DFT-LDA gives HfTe (space group P-6m2, #187) a unit cell volume (2 atoms) of 44.47 Å³.
hybrid DFT (HSE06) gives cubic perovskite SrNbO3 a unit cell volume (Z = 1) of 64.99 Å³.
DFT (PBEsol) predicts that In4PAsSb2 (space group P-42m, #111) has a conventional cell volume of 244.4 Å³ and a number of atoms in the cell of 8.
r2SCANh gives Mg8Hg3CdS12 (space group P1, #1) a unit cell volume of 565.0 Å³ and a number of formula units Z of 1.
PET-OMAD-S (machine-learned potential) gives BeMgSe2 (space group I-42d, #122) a unit cell volume of 336.3 Å³ and a number of formula units Z of 4.
MACE-MPA-0 (machine-learned potential) predicts that PbSbO2Br (space group I4mm, #107) has a unit cell volume of 206.7 Å³ and a number of formula units Z of 2.
DFT (r2SCAN) predicts that CsAlCl4 (cesium tetrachloroaluminate) (space group Pnma, #62) has a unit-cell volume (Z = 4) of 787.6 Å³ and a volume per atom of 32.81 Å³.
PET-MAD-S 1.6 (machine-learned potential) gives Sc2SiSe (space group Cmcm, #63) a cell volume V (16 atoms) of 306.3 Å³ and a volume per atom of 19.14 Å³.